Simulation summary

## SnP₄O₁₂ (space group No. 60)
r2SCAN results
volume of the conventional unit cell (Z = 4): 956.1 Å³

## Nb₂S₃Se (space group No. 156)
PBE+D3(BJ) results
conventional cell volume: 115.8 Å³
number of formula units Z: 1

## beryllium copper gallium telluride BeCuGaTe₃ (space group No. 8)
HSE06 results
cell volume (Z = 2): 309.2 Å³

## Zn4OsN4 (space group P-43m)
PET-OMat-S (machine-learned potential) results
unit cell volume: 122.4 Å³
number of atoms in the cell: 9

## SbI2Cl (space group P-1)
r2SCANh results
unit-cell volume (Z = 2): 349.3 Å³

## indium monobismuthide (InBi) (space group No. 186)
MACE-MPA-0 (machine-learned potential) results
volume of the conventional unit cell (Z = 2): 157.2 Å³
volume per atom: 39.30 Å³

## TiWSi4 (space group Amm2)
SCAN results
unit cell volume: 165.4 Å³
number of formula units Z: 2

## Cs₂RbBi₂Ta₃O₁₂ (space group No. 11)
r2SCAN+rVV10 results
volume of the conventional unit cell: 767.2 Å³
number of formula units Z: 2

## cadmium magnesium sulfide CdMgS₂ (space group No. 160)
AM05 results
conventional cell volume (hexagonal axes): 291.7 Å³
number of atoms in the cell: 12

## indium gallium aluminum arsenide In₄GaAlAs₆ (space group No. 156)
PBEsol results
unit cell volume (Z = 1): 316.1 Å³

## SrMoO3 (space group Imma)
r2SCAN results
volume of the conventional unit cell (20 atoms): 252.8 Å³
volume per atom: 12.64 Å³

## Hg₂STe (space group No. 156)
Stillinger-Weber (force field) results
conventional cell volume: 116.0 Å³
number of atoms in the cell: 4

## Ti2PbC (space group P63/mmc)
PET-OMAD-S (machine-learned potential) results
volume of the unit cell: 121.7 Å³
number of formula units Z: 2

## bismuth tin telluride Bi₂SnTe₅ (space group No. 1)
r2SCAN+rVV10 results
unit cell volume (Z = 6): 1670 Å³
volume per atom: 34.79 Å³

## intermetallic MgGa₆Sn (space group No. 38)
r2SCAN results
cell volume V: 310.1 Å³
number of atoms in the cell: 16

## magnesium nickel arsenide MgNi₄As₂ (space group No. 136)
r2SCAN results
cell volume (Z = 2): 186.1 Å³
volume per atom: 13.29 Å³